Simulation summary

Formula	Symmetry	Theory	Remark	Total spin moment [μB/formula unit]
orthorhombic GeICl	Pmmn, #59	rev-vdW-DF2	-	0.00
tetragonal Ba2MnTcO6	I4/mmm, #139	PBE+U	-	0.00
orthorhombic LaY2Ge6	Immm, #71	r²SCAN	-	0.00
rhombohedral NiFe5O6F2	R-3m, #166	r²SCAN	-	6.00
trigonal PbThI6	P-31c, #163	r²SCAN+rVV10	-	0.00
tetragonal ThNH	P4_2/mmc, #131	r²SCAN+rVV10	-	0.00
triclinic KLiHg2F8	P-1, #2	r²SCAN	-	0.00
orthorhombic NbFeP	Pnma, #62	r²SCAN	-	0.00
rhombohedral HfTaC2	R-3m, #166	r²SCAN	-	0.00
orthorhombic Na5ZnSiP	Pmm2, #25	LAK	-	0.00
trigonal ZnUSbO6	P-31c, #163	r²SCAN+U	-	0.00
tetragonal VSiO4	I4_1md, #109	revTPSS	-	1.00
orthorhombic BiNbO4	Cmcm, #63	r²SCAN	-	0.00
hexagonal CsLaO2	P6_3/mmc, #194	r²SCAN+rVV10	-	0.00
cubic CrIrAl2	Fm-3m, #225	HSE06	-	3.27
monoclinic Ti2MoC2	C2/m, #12	r²SCAN	-	0.00
Rb2MgVF6	Fm-3m	r²SCAN+U	the magnetic order is undecided	3.0
BaSrNiWO6	F-43m	PBEsol0	other calculations of this phase find no net moment	2.0
monoclinic CdMnS2	Cm, #8	HSE06	-	0.00
hexagonal FeGa2Al6	P-62m, #189	WC	-	0.32
hexagonal TaRu5	P-62m, #189	LDA	-	0.00
tetragonal MgMnSn	P4/nmm, #129	AM05	other calculations of this phase find no net moment	2.47
monoclinic Zn4Fe4CrRh3O16	C2/m, #12	HSE06	-	3.00
tetragonal Mg2YFe2	I4/mmm, #139	HSE06	another spin order may be lower	5.18
monoclinic Pm2Ni	C2/m, #12	r²SCAN	4f moments left out; the magnetic order is undecided	0.5
rhombohedral Mg3GeSe4	R3m, #160	r²SCAN+rVV10	-	0.00
monoclinic IrCo2Pt	C2/m, #12	PBEsol	another spin order may be lower	3.98
LuNi4Sn	F-43m	PBE	-	0.00
tetragonal Ta7Nb	I4/mmm, #139	r²SCAN	-	0.00
orthorhombic Li2CuO2	Imm2, #44	LDA	doubtful; another spin order may be lower	1.00
orthorhombic Mn4Ni3Cu8Au	Amm2, #38	r²SCAN	-	0.00
tetragonal Cs4Na3NbAs4	P-42m, #111	r²SCAN	-	0.00